MnPd8Zn2 [No. 12]
functional: DFT (r2SCAN)
mean Bader effective charge QB of Mn: 0.97 e
mean Bader effective charge QB of Pd: -0.26 e
mean Bader effective charge QB of Zn: 0.54 e

BiSn4TeSe2 [No. 10]
functional: r2SCAN+rVV10
mean Bader effective charge QB of Bi: -0.42 e
mean Bader effective charge QB of Sn: 0.70 e
mean Bader effective charge QB of Te: -0.68 e
mean Bader effective charge QB of Se: -0.85 e